First-principles data

The 119Sn Mössbauer spectrum of orthorhombic Sn2In5Mg [Pbam] was studied in r²SCAN, where its isomeric shift of Sn referred to CaSnO3 or SnO2 equals 2.73 mm/s, its tin quadrupole splitting Δ equals -0.49 mm/s, its EFG tensor eigenvalue V_zz for Sn equals 5.42 ×10²¹ V/m² and its η_Q(Sn) equals 0.74.